Cs₂Al₂As₂O₇(110) surface (space group Imm2), a half layer of CsO₂ termination above As, from the bulk band edges by DFT (r2SCAN) -> surface electron affinity 1.90 eV
NbAsSe₃ (space group Pnma) by r2SCAN+rVV10 -> resistivity times mean free path along worst axis 314 ×10⁻¹⁶ Ω m²
vanadium antimonate (space group P2₁/c) by DFT (r2SCAN) -> rms displacement along one axis at 298 K (V) 0.056 Å, rms displacement along one axis at 298 K (Sb) 0.049 Å, rms displacement along one axis at 298 K (O) 0.070 Å
V₂Ir₃Pt (space group Cmmm) by DFT (r2SCAN) -> absorption of a small sphere in water (400 to 700 nm) 7.0 μm²/μm³, absorption of a small sphere in water (700 to 1350 nm) 2.6 μm²/μm³
SrZn2As2 (space group P-3m1), electrons by HSE06 + spin-orbit coupling -> Seebeck coefficient at 600 K (doping 1e+18 per cm³) -514 μV/K, Seebeck coefficient at 600 K (doping 1e+19 per cm³) -320 μV/K, Seebeck coefficient at 600 K (doping 1e+20 per cm³) -160 μV/K, Seebeck coefficient at 600 K (doping 1e+21 per cm³) -65 μV/K
CaYAuSe₃ (space group Cmcm) by DFT (r2SCAN) -> hole mass (along c) 0.45 m_e, hole mass (along a) 0.93 m_e, hole mass (along b) 2.1 m_e
NbVCu (space group P2₁/m) by DFT (r2SCAN) -> elastic constant (C44) 71.3 GPa, elastic constant (C55) 57.1 GPa, elastic constant (C66) 59.6 GPa, elastic constant (C15) -4.9 GPa, elastic constant (C25) 14.5 GPa, elastic constant (C35) -16.8 GPa
LaYB₁₂ (space group Fm3̄m) by DFT (r2SCAN) -> wavelength (dip in reflectance) 660 nm, reflectance (dip in reflectance) 4 %